Compound; Symmetry; System; Method; Remark; Result
WMo2S2Se4; Cm, No. 8; -; r²SCAN+D3(BJ); -; direction-averaged hole mass mh (harmonic mean) 0.834 m_e
Sb6S4Se2Te3; Cm, No. 8; -; r²SCAN+D3(BJ); doubtful; direction-averaged hole mass mh (harmonic mean) 0.255 m_e
Li4AgAu3Se4; C2/m, No. 12; -; r2SCAN; doubtful: it relaxed to a cell whose proportions differ from the given one's by over 8%; "direction-averaged hole mass mh (harmonic mean) 0.501 m_e; Voigt–Reuss–Hill shear modulus 7.51 GPa; aggregate Young's modulus Y (VRH) 20.99 GPa; polycrystalline Poisson's ratio ν (Hill average) 0.397; polycrystalline P-wave velocity 2.585 km s⁻¹"
MgPb2Sn2Te5; Cm, No. 8; -; PBEsol; doubtful: the gap is so narrow that the bands may be inverted; direction-averaged hole mass mh (harmonic mean) 0.090 m_e
KZrO3; C2/m, No. 12; -; TASK; doubtful; direction-averaged hole mass mh (harmonic mean) 3.192 m_e
AlNbO4; F-43m, No. 216; -; PBEsol; doubtful; direction-averaged hole mass mh (harmonic mean) 2.318 m_e
YScN2; P4/nmm; 2 + 2 superlattice; r2SCAN; -; "direction-averaged hole mass mh (harmonic mean) 0.371 m_e; Voigt–Reuss–Hill shear modulus 139.9 GPa; aggregate Young's modulus Y (VRH) 334.1 GPa; polycrystalline Poisson's ratio ν (Hill average) 0.194; polycrystalline P-wave velocity 8.501 km s⁻¹; vt (polycrystal) 5.237 km s⁻¹"
YGaO3; R3c; -; mBJ; -; direction-averaged hole mass mh (harmonic mean) 2.529 m_e
CdZn5STe3Se2; Pm; -; PBEsol; -; direction-averaged hole mass mh (harmonic mean) 0.218 m_e
Rb2ScInBr6; R-3, No. 148; -; r2SCAN; doubtful; direction-averaged hole mass mh (harmonic mean) 0.904 m_e
C3H8ClNO4; P2_1/c, No. 14; -; SCAN+rVV10; doubtful; direction-averaged hole mass mh (harmonic mean) 4.510 m_e
RbTlSe; R3m; -; PBEsol; -; "direction-averaged hole mass mh (harmonic mean) 0.847 m_e; Voigt–Reuss–Hill shear modulus 7.07 GPa; aggregate Young's modulus Y (VRH) 18.51 GPa; stiffness matrix element C11 22.59 GPa; stiffness matrix element C12 10.32 GPa"
MgHg3TeSe3; Cm, No. 8; -; TASK; -; direction-averaged hole mass mh (harmonic mean) 0.247 m_e
Sb2S2Te; R3m, No. 160; -; r2SCAN; -; direction-averaged hole mass mh (harmonic mean) 0.308 m_e
CdZn4STe4; I-4, No. 82; -; r2SCAN; -; direction-averaged hole mass mh (harmonic mean) 0.275 m_e
Rb2Na2HfS4; C222, No. 21; -; PBEsol; -; direction-averaged hole mass mh (harmonic mean) 1.675 m_e